r2SCAN+rVV10 predicts that Cs2H6O12Sn [P-3] has a mean electron mass of 2.10 m_e.
DFT-PBEsol gives monoclinic HfO2 [P2_1/c] ((001) plane strained biaxially by -0.75%) a mean electron mass of 1.23 m_e.
DFT (LDA) gives C6H18B3Cl6N3Ge3 [R3c] (remark: doubtful) a mean electron mass of 1.52 m_e.
DFT-PBEsol gives HgO2Zn [R-3m] ((10-10) plane strained biaxially by -2.4%) (remark: doubtful: a label or description may not fit the structure that was computed) a mean electron mass of 0.44 m_e.
r2SCAN+rVV10 predicts that Br5Fr4Rb [Immm] has a mean electron mass of 0.35 m_e.
DFT-r2SCAN predicts that GaGeKS3Se [P1] has a mean electron mass of 0.60 m_e.
DFT-PBEsol predicts that Al2InN6Sc3 [P-3m1] has a mean electron mass of 0.46 m_e.
r2SCAN+rVV10 predicts that Tl4Dy3ScS8 [R-3m] has a mean electron mass of 0.93 m_e.